First-principles data

Y2Sr2O2S3 (C2/m)
functional: EV93
remark: doubtful
electron effective mass: 0.81 m_e

NdSeO3Cl (Pnma)
functional: r²SCAN
electron density of states mass: 2.5 m_e
effective density of conduction states at 300 K: 1e+20 per cm³
distance to the next conduction band: 0.00 eV
hole mass: 7.2 m_e
hole density of states mass: 13 m_e
effective density of valence states at 300 K: 1.1e+21 per cm³